Ca2Pd3Au (R-3m), neutral H interstitial, 24-atom cell / vdW-DF2 / density of states within about 0.4 eV of the Fermi level 0.411 states/eV per atom
β-GaAlO3, N-for-O substitution, most favourable growth environment for this defect, position 4i, (x, y, z) = (0.5, 0, 0.24) / r2SCAN with HSE06 band edges / formation energy with Fermi level in mid gap 2.19 eV
triclinic NbV6W2 (P-1, No. 2) / DFT (r2SCAN) / net moment 0.00 μB/atom
cubic BiCoSe (P2_13, No. 198), P-for-Se substitution, in the growth limit that most favours this defect / r2SCAN with HSE06 band edges / formation energy with Fermi level at valence band top (charge 0) 1.75 eV / formation energy with Fermi level at valence band top (charge -1) 1.75 eV